According to HSE06+D3, Bi(TeO3)I [P21/c, no. 14] has a cell volume of 481.4 Å³ and a number of atoms in the cell of 24. At the MACE-MPA-0 (machine-learned potential) level, Ag2CoAlS4 [C2, no. 5] shows a cell volume (Z = 2) of 338.1 Å³. At the MACE-MPA-0+D3(BJ) (machine-learned potential) level, Cs4BiSbO5 [Cm, no. 8] shows a cell volume of 616.4 Å³ and a number of atoms in the cell of 22. According to r²SCAN, LaIr2B2N [I4/mmm, no. 139] has a cell volume (Z = 2) of 153.5 Å³. According to PET-MAD-S 1.6 (machine-learned potential), Y2Ga3N5 [Immm, no. 71] has a cell volume (Z = 2) of 234.2 Å³ and a volume per atom of 11.71 Å³. According to vdW-DF3-opt1, TiCuAl [P63/mmc, no. 194] has a cell volume (Z = 2) of 85.88 Å³. At the HSE06 level, P2Se5 (diphosphorus pentaselenide) [P21/c, no. 14] shows a cell volume (28 atoms) of 922.3 Å³. According to PET-OMat-S (machine-learned potential), Hf2Nb2CoNiGe4 [Cm, no. 8] has a cell volume (20 atoms) of 319.3 Å³.